We ran the RPA on formation and cohesion (on r2SCAN's orbitals) on rhombohedral TiVH4 (R-3m) (remark: from hcp Ti) and found that its ΔEf^RPA is -0.27 eV per atom.

When tetragonal Ba5Er8Zn4O21 (I4/m) is calculated with DFT-HSE06 (remark: 4f levels left out), the calculated smallest direct gap is 4.99 eV.

We ran DFT-r2SCAN on Li3Tl3PtO8 (R-3m) and found that its nearest-neighbour Pt–O distance is 2.01 Å, its nearest-neighbour Li–O distance is 2.24 Å and its nearest-neighbour Tl–O distance is 2.27 Å.

We ran r2SCAN + SOC on CB electrons in rhombohedral La2MgSnO6 (R-3) and found that its Seebeck coefficient α for a doping density of 1e+18/cm³ at room temperature is -592 μV K⁻¹, its Seebeck coefficient α for a doping density of 1e+19/cm³ at room temperature is -397 μV K⁻¹, its Seebeck coefficient α for a doping density of 1e+20/cm³ at room temperature is -222 μV K⁻¹ and its Seebeck coefficient α for a doping density of 1e+21/cm³ at room temperature is -102 μV K⁻¹.

We ran DFT-r2SCAN on orthorhombic BaAg2MnS4 (I222) and found that its V/N is 23 Å³/atom.

We ran r2SCAN + SOC on hexagonal CsMnBr3 (P6_3/mmc) and found that its MCA constant is -0.081 MJ/m³ and its magnetocrystalline anisotropy energy is -0.081 meV per magnetic atom.

We ran r2SCAN+rVV10 on K3SbTe3 (P213) and found that its incompressibility is 13 GPa.

We ran r2SCAN+rVV10 on SnW3Se8 (P-3m1) and found that its density is 7.982 g/cm³, its average distance from each atom to its closest neighbor is 2.567 Å, its unit cell dimension a is 7.166 Å, its lattice parameter c is 6.090 Å, its average distance from Sn to its 6 nearest neighbors is 2.681 Å and its average distance from W to its 6 nearest neighbors is 2.561 Å.